Calculated properties

EuSn3 (Pm-3m, #221), Eu-151 Mossbauer data; r²SCAN; chemical isomer shift of europium with respect to EuF3 -9.2 mm/s; quadrupole coupling eQV_zz at the Eu site -0.16 mm/s